Computed values

Calculations on MoW2O9 (molybdenum tungsten oxide) (space group No. 65) with PET-OMAD-S (machine-learned potential) yield a cell volume of 360.2 Å³ and a number of formula units Z of 2.